First-principles data

cubic Ba2N [Fd-3m] was studied in r2SCAN+rVV10, where its unit-cell volume (Z = 16) equals 1599 Å³.
Mg3Au [P63/mmc] was studied in r2SCAN meta-GGA, where its volume of the unit cell equals 160.2 Å³ and its number of atoms in the cell equals 8.
monoclinic PtSnS2Te2 [P2/m] was studied in optB88-vdW, where its conventional cell volume equals 159.2 Å³ and its number of atoms in the cell equals 6.
hexagonal CoK3O3 [P63/m] was studied in r2SCAN+U, where its unit cell volume (14 atoms) equals 280.3 Å³.
Nb3Au [Pm-3n] was studied in r2SCAN meta-GGA, where its unit cell volume (Z = 2) equals 142.0 Å³.
Within MACE-MPA-0 (machine-learned potential), tetragonal Ru4LaCaGe4 [P4/mmm] is found to have a conventional cell volume (Z = 1) of 191.3 Å³.
tetragonal ZnSe [P42/mnm] was studied in r2SCAN+D3(BJ), where its conventional cell volume equals 188.0 Å³ and its number of formula units Z equals 4.
Within r2SCAN+U, Cu2CoScO5 [P-1] is found to have a cell volume V (Z = 2) of 197.8 Å³ and a volume per atom of 10.99 Å³.